Calculated properties

trigonal Ti₆In₂O in P3̄m1, #164, (101̄0) surface plane, thickness t = 5.1 Å / PBEsol+DMFT / electronic specific heat coefficient 48.501 mJ/(mol K²)
ZrPdAuTl in F-43m / PBEsol+DMFT / electronic specific heat coefficient 3.564 mJ/(mol K²)
tetragonal Sc₂RhGa₂ in P4/mbm, #127 / r2SCAN / energy above hull (E_hull) 82 meV atom⁻¹ / atomization energy per atom 4.62 eV per atom / electronic DOS g(E_F) 0.48 per eV per atom / γ_band 5.60 mJ/(mol K²) / volumetric mass density 6.28 g/cc
trigonal HfTi₄S₃Se₇ in P3m1, #156 / PBEsol+DMFT / electronic specific heat coefficient 4.89 mJ/(mol K²)
melt-quenched amorphous Zr₇₁Ta₁₉Cu₁₀ (at.%) / r2SCAN (remark: a learned potential made the glass; some cells are partly ordered) / vibrational entropy (300 K) 4.86 k_B per atom / zero-point energy per atom 23.7 meV atom⁻¹
trigonal LiSbTeO₆ in P3̄1c, #163, element: Li / r²SCAN, harmonic, at constant volume / lattice specific heat at 298 K in the harmonic approximation (r2SCAN) 162.9 J/(mol K)
tetragonal Ag₃CdBeIn₃Te₈ in P4̄, #81 / a learned potential, harmonic, at constant volume, on a structure that the potential relaxed and DFT didn't / harmonic phonon heat capacity at 298 K calculated with a machine-learned potential 382 J/(mol K)
Y2In3 in Fdd2 / r2SCAN / energy above hull (E_hull) 19 meV atom⁻¹ / atomization energy per atom 3.69 eV per atom / electronic DOS g(E_F) 0.67 per eV per atom / γ_band 7.90 mJ/(mol K²) / volumetric mass density 6.63 g/cc
rhombohedral Au₂SbSe in R3̄m, #166 / r2SCAN / energy above hull (E_hull) 114 meV atom⁻¹ / atomization energy per atom 3.00 eV per atom / electronic DOS g(E_F) 0.38 per eV per atom / γ_band 3.52 mJ/(mol K²) / volumetric mass density 11.36 g/cc / formation enthalpy with spin-orbit coupling -0.018 eV per atom
orthorhombic Y₂Fe₃Si₅ in Ibam, #72 / r2SCAN / energy above hull (E_hull) 9 meV atom⁻¹ / atomization energy per atom 5.11 eV per atom / electronic DOS g(E_F) 0.29 per eV per atom / γ_band 6.9 mJ/(mol K²) / volumetric mass density 5.38 g/cc
rhombohedral MgPt₆Zn₈ in R3̄, #148 / r2SCAN / energy above hull (E_hull) 99 meV atom⁻¹ / atomization energy per atom 3.67 eV per atom / electronic DOS g(E_F) 0.35 per eV per atom / γ_band 12.3 mJ/(mol K²) / volumetric mass density 11.71 g/cc / formation enthalpy with spin-orbit coupling -0.474 eV per atom
tetragonal FePd₉Cu₂ in P4/mmm, #123 / r2SCAN / energy above hull (E_hull) 25 meV atom⁻¹ / atomization energy per atom 4.20 eV per atom / electronic DOS g(E_F) 0.91 per eV per atom / γ_band 25.7 mJ/(mol K²) / volumetric mass density 11.09 g/cc
Ga5P3As2 in I-4m2 / PBEsol / minimum optical phonon frequency ω_min at the Γ point (imaginary modes negative) 59.47 cm-1 / direction-averaged CLTE at 300 K 4.915 ppm/°C / Grüneisen γ(300 K) 0.651 / constant-pressure heat capacity (Cp) at 300 K 224.8 J/(mol K) / third-law entropy at 298.15 K 296.7 J/(mol K)
hexagonal Nb₂CoNi₃ in P6₃/mmc, #194, (101̄0) surface plane, thickness t = 4.1 Å / PBEsol+DMFT / electronic specific heat coefficient 33.078 mJ/(mol K²)
rhombohedral Li₃CuBr₆ in R3, #146 / PBEsol+DMFT / electronic specific heat coefficient 34.07 mJ/(mol K²)
hexagonal Au₃In in P6₃/mmc, #194 / r2SCAN / energy above hull (E_hull) 9 meV atom⁻¹ / atomization energy per atom 3.30 eV per atom / electronic DOS g(E_F) 0.33 per eV per atom / γ_band 3.08 mJ/(mol K²) / volumetric mass density 15.87 g/cc / formation enthalpy with spin-orbit coupling -0.130 eV per atom
monoclinic Ba₂AgIn₂ in C2/m, #12 / r2SCAN / energy above hull (E_hull) 64 meV atom⁻¹ / atomization energy per atom 2.80 eV per atom / electronic DOS g(E_F) 0.78 per eV per atom / γ_band 9.15 mJ/(mol K²) / volumetric mass density 5.89 g/cc
B19 WIr in Pmma / r2SCAN / energy above hull (E_hull) 0.0 meV atom⁻¹ / atomization energy per atom 7.85 eV per atom / electronic DOS g(E_F) 0.59 per eV per atom / γ_band 2.80 mJ/(mol K²) / volumetric mass density 20.99 g/cc / formation enthalpy with spin-orbit coupling -0.298 eV per atom
monoclinic NaVS₂F₂ in P2₁/m, #11 / r2SCAN / energy above hull (E_hull) 231 meV atom⁻¹ / atomization energy per atom 4.12 eV per atom / electronic DOS g(E_F) 0.30 per eV per atom / γ_band 4.20 mJ/(mol K²) / volumetric mass density 2.86 g/cc
hexagonal ZrRhSi in P6̄2m, #189 / r2SCAN / energy above hull (E_hull) 38 meV atom⁻¹ / atomization energy per atom 6.39 eV per atom / electronic DOS g(E_F) 0.64 per eV per atom / γ_band 4.53 mJ/(mol K²) / volumetric mass density 7.71 g/cc
MnTiTeO6 in P-31c / r²SCAN+U / C_V at 50 K 21.6 J/(mol K) / C_V at 100 K 61.2 J/(mol K) / C_V at 200 K 126.0 J/(mol K) / C_V at 298 K 164.7 J/(mol K) / C_V at 600 K 206.1 J/(mol K) / C_V at 1000 K 217.8 J/(mol K)
shandite Rh3Sn2S2 in R-3m / r2SCAN / energy above hull (E_hull) 15 meV atom⁻¹ / atomization energy per atom 4.66 eV per atom / electronic DOS g(E_F) 0.53 per eV per atom / γ_band 8.75 mJ/(mol K²) / volumetric mass density 8.14 g/cc / formation enthalpy with spin-orbit coupling -0.546 eV per atom; vs lab value: density = 8.243 g/cm³ (trigonal, X-ray density)
ZrZn2Ge in I4/mmm / r2SCAN / energy above hull (E_hull) 103 meV atom⁻¹ / atomization energy per atom 3.48 eV per atom / electronic DOS g(E_F) 0.33 per eV per atom / γ_band 3.12 mJ/(mol K²) / volumetric mass density 7.32 g/cc
trigonal CaMg₂(PO₄)₂ in P3̄, #147 / r2SCAN / vibrational entropy at 50 K 16 J/(mol K) / vibrational entropy at 100 K 56 J/(mol K) / vibrational entropy at 200 K 143 J/(mol K) / vibrational entropy at 298 K 218 J/(mol K) / vibrational entropy at 600 K 393 J/(mol K) / vibrational entropy at 1000 K 543 J/(mol K)
cubic Ba₂NiSbO₆ in Fm3̄m, #225 / r²SCAN+U / energy above hull (E_hull) 66 meV atom⁻¹ / electronic DOS g(E_F) 0.52 per eV per atom / γ_band 12.3 mJ/(mol K²) / volumetric mass density 6.89 g/cc / formation enthalpy with spin-orbit coupling -2.159 eV per atom
monoclinic Cu₃RuF₈ in C2, #5 / r2SCAN / energy above hull (E_hull) 133 meV atom⁻¹ / atomization energy per atom 3.74 eV per atom / electronic DOS g(E_F) 0.18 per eV per atom / γ_band 5.2 mJ/(mol K²) / volumetric mass density 4.64 g/cc
orthorhombic Sc₃Bi₂Te in Fddd, #70 / r²SCAN+rVV10 / energy above hull (E_hull) 20 meV atom⁻¹ / atomization energy per atom 4.39 eV per atom / electronic DOS g(E_F) 0.40 per eV per atom / γ_band 5.64 mJ/(mol K²) / volumetric mass density 7.17 g/cc / formation enthalpy with spin-orbit coupling -1.003 eV per atom
monoclinic Zn in C2/m, #12 / r2SCAN / energy above hull (E_hull) 11 meV atom⁻¹ / atomization energy per atom 1.46 eV per atom / electronic DOS g(E_F) 0.19 per eV per atom / γ_band 0.45 mJ/(mol K²) / volumetric mass density 7.52 g/cc; vs lab value: Zn (P63/mmc): cohesive energy = 31.2 kcal/mol (298 K), density = 7.13 g/cm³ (at STP); Zn (hexagonal, P63/mmc): Sommerfeld coefficient = 0.63 mJ/(mol K²)
tetragonal LaYAuZn in P4mm, #99 / r2SCAN / energy above hull (E_hull) 29 meV atom⁻¹ / atomization energy per atom 3.85 eV per atom / electronic DOS g(E_F) 0.59 per eV per atom / γ_band 5.60 mJ/(mol K²) / volumetric mass density 8.25 g/cc / formation enthalpy with spin-orbit coupling -0.630 eV per atom
tetragonal LaRhNiSnSb in P4/nmm, #129 / PBEsol+DMFT / electronic specific heat coefficient 7.780 mJ/(mol K²)
tetragonal BaAg₂Se₂ in I4/mmm, #139 / PET-OMAD-S (machine-learned potential) / minimum optical phonon frequency ω_min at the Γ point (imaginary modes negative) 54.69 cm-1 / direction-averaged CLTE at 300 K 29.16 ppm/°C / CTE perpendicular to c at 300 K 27.33 ppm/°C / linear expansion coefficient α_∥c at 300 K 32.82 ppm/°C / Grüneisen γ(300 K) 2.745 / constant-pressure heat capacity (Cp) at 300 K 131.25 J/(mol K)
tetragonal Hf₂ZrNi in P4/mmm, #123, (110) surface plane, thickness t = 4.5 Å / PBEsol+DMFT / electronic specific heat coefficient 13.176 mJ/(mol K²)